Calculated properties

rhombohedral PbHg3S2Te2 (space group R3m)
functional: r2SCAN
cell volume V (hexagonal axes): 788.0 Å³
number of formula units Z: 3

orthorhombic CaSc2Te4 (space group Pnma)
functional: r2SCAN
unit-cell volume (Z = 4): 842.2 Å³

rhombohedral ZnPO3 (space group R3)
functional: PBE+D3
unit cell volume (hexagonal axes): 412.3 Å³
number of formula units Z: 6

rhombohedral GaIn6P7 (space group R3m)
functional: GFN1-xTB (tight binding)
unit cell volume (hexagonal axes, 42 atoms): 1087 Å³
volume per atom: 25.89 Å³

trigonal BaCaMg2In2 (space group P-3m1)
functional: r2SCAN
cell volume V: 187.9 Å³
number of atoms in the cell: 6
volume per atom: 31.31 Å³

cubic Ti3AlC (space group Pm-3m)
functional: SevenNet-l3i5 (machine-learned potential)
unit cell volume: 73.10 Å³
number of atoms in the cell: 5

zincite (zinc oxide)
functional: PET-MAD-S 1.6 (machine-learned potential)
cell volume: 47.21 Å³
number of formula units Z: 2

B4AsP3 (space group P-43m)
functional: GFN1-xTB (tight binding)
unit cell volume (Z = 1): 98.04 Å³

tetragonal BeAg2SnS4 (space group I-42m)
functional: LDA
unit-cell volume: 318.0 Å³
number of atoms in the cell: 16

indium antimonide-I
functional: revTPSS
cell volume: 281.3 Å³
number of atoms in the cell: 8

tetragonal Sc4Pd3Zn (space group P4/mmm)
functional: PBEsol
volume of the conventional unit cell (8 atoms): 140.3 Å³

hexagonal LaNi2Al3 (space group P6/mmm)
functional: r2SCAN
cell volume V: 101.0 Å³
number of formula units Z: 1